Calculated properties

r2SCAN+rVV10 with HSE06 band edges predicts that TlAgTe (Pnma) (remark: only lower bounds) has a p-type Fermi-level pinning energy relative to the valence band maximum of -0.36 eV and a depth of the n-type pinning level below EC of 0.48 eV.

r2SCAN with HSE06 band edges predicts that hexagonal barium aluminum borate difluoride (P6̄2c, #190) (remark: only lower bounds) has a p-type Fermi-level pinning energy relative to the valence band maximum of 2.17 eV and a depth of the n-type pinning level below EC of 1.91 eV.

r2SCAN with HSE06 band edges gives monoclinic tungstia (P2₁/c, #14) a p-type Fermi-level pinning energy relative to the valence band maximum of 1.58 eV and a depth of the n-type pinning level below EC of -0.84 eV.

r2SCAN+rVV10 with HSE06 band edges predicts that hexagonal cadmium monosulfide (P6₃mc, #186) has a p-type Fermi-level pinning energy relative to the valence band maximum of -0.08 eV and a depth of the n-type pinning level below EC of -0.85 eV.

r2SCAN with HSE06 band edges predicts that monoclinic BaZnGaF₇ (P2₁/c, #14) (remark: only lower bounds) has a p-type Fermi-level pinning energy relative to the valence band maximum of 0.74 eV and a depth of the n-type pinning level below EC of 1.48 eV.

r2SCAN with HSE06 band edges predicts that Sc2Se3 (Fddd) has a p-type Fermi-level pinning energy relative to the valence band maximum of 0.18 eV and a depth of the n-type pinning level below EC of -0.72 eV.

r2SCAN+rVV10 with HSE06 band edges predicts that tetragonal cadmium diarsenide (I4₁22, #98) has a p-type Fermi-level pinning energy relative to the valence band maximum of 0.12 eV and a depth of the n-type pinning level below EC of -0.42 eV.

r2SCAN with HSE06 band edges gives Cs2C2O4 (P21/c) (remark: only lower bounds) a p-type Fermi-level pinning energy relative to the valence band maximum of 1.51 eV and a depth of the n-type pinning level below EC of 2.55 eV.

r2SCAN+rVV10 with HSE06 band edges gives tetragonal MgCd₃Te₄ (I4̄2m, #121) a p-type Fermi-level pinning energy relative to the valence band maximum of 0.02 eV and a depth of the n-type pinning level below EC of -0.07 eV.

r2SCAN+rVV10 with HSE06 band edges predicts that TiS3 (P21/m) has a p-type Fermi-level pinning energy relative to the valence band maximum of -0.62 eV and a depth of the n-type pinning level below EC of -0.96 eV.

r2SCAN with HSE06 band edges predicts that hexagonal RbMgF3 (P63/mmc) (remark: only lower bounds) has a p-type Fermi-level pinning energy relative to the valence band maximum of 0.14 eV and a depth of the n-type pinning level below EC of 0.71 eV.

r2SCAN+rVV10 with HSE06 band edges predicts that monoclinic Mg₂Cd₂TeSe₃ (C2, #5) has a p-type Fermi-level pinning energy relative to the valence band maximum of 0.14 eV and a depth of the n-type pinning level below EC of -0.30 eV.